First-principles data

Formula  Symmetry  Method  Result
TiNiAl2  P3m1  EAM (force field)  cell volume 62.86 Å³; number of atoms in the cell 4; volume per atom 15.71 Å³
BaMg  Pm-3m  SCAN  cell volume (Z = 1) 82.27 Å³; volume per atom 41.14 Å³
type-I clathrate Ba4Cu3Ge20  -  B3LYP  cell volume (Z = 2) 1303 Å³
SnSi3O8  C2  LDA+U  cell volume 303.2 Å³; number of atoms in the cell 24
Sr2BiI  R-3m  DFT (LDA)  cell volume (hexagonal axes, Z = 3) 451.9 Å³; volume per atom 37.65 Å³
SrZn2Si2  Imm2  PET-MAD-S 1.6 (machine-learned potential)  cell volume (Z = 2) 189.6 Å³
Pb2HgZnS4  P3m1  DFT-PBEsol  cell volume 217.4 Å³; number of formula units Z 1; volume per atom 27.18 Å³
NaTh7  Fm-3m  r²SCAN+rVV10  cell volume 991.4 Å³; number of atoms in the cell 32; volume per atom 30.98 Å³
KU2Se6  C2/m  r²SCAN+rVV10  cell volume 1959 Å³; number of atoms in the cell 72
Ru5PdGa6  Immm  PET-OMat-S (machine-learned potential)  cell volume 336.8 Å³; number of formula units Z 2; volume per atom 14.03 Å³
W3Mo  Cmmm  DFT-PBEsol  cell volume 249.6 Å³; number of atoms in the cell 16
BeCd3Te4  Cm  DFT (LDA)  cell volume 472.9 Å³; number of atoms in the cell 16; volume per atom 29.56 Å³
FrCa8Ga9Ta2Si6TeO42  C2  r²SCANh  cell volume (138 atoms) 1740 Å³
PdCu2Al4  I4/mmm  DFT (r2SCAN)  cell volume 206.1 Å³; number of formula units Z 2
NiIr3  Pm-3m  DFT (r2SCAN)  cell volume (4 atoms) 54.16 Å³
LiTl2NpSe4  P2/m  r²SCAN+rVV10  cell volume (Z = 1) 213.9 Å³; volume per atom 26.74 Å³
In4O4SeTe  C2/m  MACE-MPA-0 (machine-learned potential)  cell volume (Z = 2) 390.6 Å³; volume per atom 19.53 Å³
Ba2MgNpO6  Fm-3m  DFT (r2SCAN)  cell volume 583.2 Å³; number of atoms in the cell 40
KTl2TaSe4  I-42m  DFT (r2SCAN)  cell volume (Z = 2) 511.1 Å³
RbLiZnO2  C2/m  DFT (r2SCAN)  cell volume 272.7 Å³; number of atoms in the cell 20; volume per atom 13.63 Å³
TaC  P63mc  PET-OMat-S (machine-learned potential)  cell volume 169.6 Å³; number of formula units Z 6
rock-salt zirconium monosulfide  Fm-3m  DFT (r2SCAN)  cell volume 142.6 Å³; number of formula units Z 4; volume per atom 17.82 Å³
Sc6Al2NO  Fm-3m  hybrid DFT (HSE06)  cell volume (40 atoms) 673.2 Å³
α-Sn  Fd-3m  MACE-MPA-0 (machine-learned potential)  cell volume 286.4 Å³; number of atoms in the cell 8
tricadmium silicate (Cd3SiO5)  P-43m  hybrid DFT (HSE06)  cell volume (Z = 1) 116.6 Å³
cesium hexachlorogermanate (Cs2GeCl6)  Fm-3m  r²SCAN+D3(BJ)-ATM  cell volume (Z = 4) 1071 Å³
CuInSnS4  I-4  DFT-PBEsol  cell volume (14 atoms) 321.5 Å³
bismuth nickelate (BiNiO3)  Imma  DFT (r2SCAN)  cell volume (Z = 4) 223.3 Å³
WRh3  P6_3/mmc  r²SCAN+rVV10  cell volume 111.5 Å³; number of formula units Z 2; volume per atom 13.94 Å³
Li5BO4  Pbca  DFT (r2SCAN)  cell volume 632.0 Å³; number of formula units Z 8
half-Heusler ZrRuSb  -  DFT (r2SCAN)  cell volume (12 atoms) 251.8 Å³
germanium diphosphide (GeP2)  Pa-3  DFT (LDA)  cell volume (12 atoms) 205.0 Å³; volume per atom 17.08 Å³